Ba₂SrIn₃Sn₃H₃ [R3, #146] was studied in PET-OMat-S (machine-learned potential), where its conventional cell volume (hexagonal axes) equals 953.4 Å³, its number of formula units Z equals 3 and its volume per atom equals 26.48 Å³.
PbSnGe₂Te₄ [R3m, #160] was studied in r²SCAN+rVV10, where its conventional cell volume (hexagonal axes) equals 721.2 Å³ and its number of atoms in the cell equals 24.
rutile molybdenum dioxide was studied in PET-OMat-S (machine-learned potential), where its conventional cell volume (Z = 2) equals 71.89 Å³ and its volume per atom equals 11.98 Å³.
Within DFT-r2SCAN, Pt₈Ga₃Ge [Pm, #6] is found to have a conventional cell volume (Z = 1) of 180.2 Å³.
K₂LaTh₅O₁₁N [P3̄m1, #164] was studied in DFT-HSE06, where its conventional cell volume equals 657.2 Å³ and its number of formula units Z equals 2.
La₃Pd₂CuAl₃ [P6̄2m, #189] was studied in MACE-MPA-0 (machine-learned potential), where its conventional cell volume (Z = 1) equals 201.1 Å³.
VAl [Cmmm, #65] was studied in DFT-r2SCAN, where its conventional cell volume equals 58.16 Å³, its number of atoms in the cell equals 4 and its volume per atom equals 14.54 Å³.
RuPb [Pm3̄m, #221] was studied in r²SCAN-L, where its conventional cell volume equals 37.13 Å³ and its number of formula units Z equals 1.
NaSnP [P6₃mc, #186] was studied in DFT (LDA), where its conventional cell volume (6 atoms) equals 144.7 Å³.
Li₄BaMgTe₄ [I4̄m2, #119] was studied in DFT-r2SCAN, where its conventional cell volume equals 561.0 Å³ and its number of formula units Z equals 2.
Within PET-MAD-S 1.6+D3(BJ) (machine-learned potential), BeZn₃Se₄ [R3m, #160] is found to have a conventional cell volume (hexagonal axes) of 503.3 Å³ and a number of atoms in the cell of 24.
Al₃WN₅ [P1, #1] was studied in DFT-r2SCAN, where its conventional cell volume (9 atoms) equals 112.8 Å³.
Within DFT-PBEsol, La₂SH₄ [R3̄m, #166] is found to have a conventional cell volume (hexagonal axes, 21 atoms) of 295.6 Å³.
Within vdW-DF3-opt2, CaZrGa [P4/nmm, #129] is found to have a conventional cell volume of 149.2 Å³ and a number of atoms in the cell of 6.
Gd₄LuSc₃O₁₂ [P1̄, #2] was studied in SevenNet-l3i5 (machine-learned potential), where its conventional cell volume (Z = 1) equals 261.6 Å³ and its volume per atom equals 13.08 Å³.
LaIr₂GaSn [P4/nmm, #129] was studied in DFT-r2SCAN, where its conventional cell volume (10 atoms) equals 205.0 Å³ and its volume per atom equals 20.50 Å³.